Simulation summary

DFT-r2SCAN predicts that tetragonal Hf₂NbTiO₈ (space group No. 121) has a conventional cell volume (24 atoms) of 255.8 Å³. DFT (LDA) gives orthorhombic Au₂Ag (space group No. 71) a cell volume (6 atoms) of 99.46 Å³. r²SCAN+rVV10 gives CoGe2 (space group P-62m) a conventional cell volume (9 atoms) of 125.5 Å³. DFT-HSE06 predicts that antifluorite Li₂Te (space group No. 225) has a volume of the conventional unit cell (12 atoms) of 272.2 Å³ and a volume per atom of 22.68 Å³. DFT-r2SCAN gives Y3Co3Al (space group Cmcm) a cell volume V of 546.3 Å³ and a number of formula units Z of 4. PET-OMat-S (machine-learned potential) predicts that cubic ZrAg₃ (space group No. 221) has a cell volume V (Z = 1) of 77.81 Å³. DFT-r2SCAN predicts that monoclinic RbK₂PbF₈ (space group No. 10) has a unit cell volume (12 atoms) of 235.1 Å³. DFT-r2SCAN gives orthorhombic LuBiMoO₆ (space group No. 29) a volume of the unit cell (36 atoms) of 481.3 Å³. r²SCAN+D3(BJ) predicts that monoclinic C₄H₆N₆Se₃ (space group No. 15) has a unit cell volume (Z = 4) of 947.5 Å³ and a volume per atom of 12.47 Å³. r²SCAN+rVV10 gives monoclinic Tl₂PoBr₆ (space group No. 14) a unit-cell volume of 604.8 Å³ and a number of formula units Z of 2. N12 predicts that triclinic Be₂SnPbPAs₃ (space group No. 1) has a unit cell volume (Z = 1) of 171.8 Å³. r²SCAN+rVV10 predicts that RbI7 (space group Pc) has a conventional cell volume (Z = 2) of 719.8 Å³.